DFT results

With HSE06, we obtain for NiFe2O4 (diiron nickel tetraoxide) (I212121) a cell volume (Z = 8) of 583.0 Å³.

With HSEsol, we obtain for LiTaN2 (R-3m) a cell volume (hexagonal axes) of 122.0 Å³ and a number of atoms in the cell of 12.

Calculations on Fe3C (R-3c) with r²SCAN yield a cell volume (hexagonal axes, Z = 6) of 245.1 Å³ and a volume per atom of 10.21 Å³.

Calculations on Ni2CuAl6 (Immm) with PBEsol yield a cell volume (Z = 2) of 272.6 Å³.

With rigid-ion Morse (force field), we obtain for SnGeSiO6 (P2) a cell volume of 161.9 Å³, a number of atoms in the cell of 9 and a volume per atom of 17.99 Å³.

With PET-OMat-S (machine-learned potential), we obtain for WNbC2 (R3m) a cell volume (hexagonal axes, Z = 3) of 133.3 Å³ and a volume per atom of 11.11 Å³.

Calculations on Mg2Ag (I4/mcm) with r²SCAN yield a cell volume of 245.4 Å³ and a number of formula units Z of 4.

Calculations on Ta8Nb2C5 (C2/m) with r²SCAN+rVV10 yield a cell volume of 413.4 Å³, a number of formula units Z of 2 and a volume per atom of 13.78 Å³.